Calculated properties

Crystal & Symmetry & System & Method & Remark & Calculated minimum vertical band gap [eV] & measured \\
\hline
zinc-blende AlP & - & +2% strain along the [111] axis, no transverse cell relaxation & GW (G₀W₀@PBE) & - & 3.898 & unstrained AlP (zincblende, F-43m): smallest direct gap 3.63 eV (at zone centre, extrapolated to 0 K) \\
OsS2 & Pnnm & - & DFT-LDA & doubtful: the gap is so narrow that the bands may be crossed or inverted & 0.744 & - \\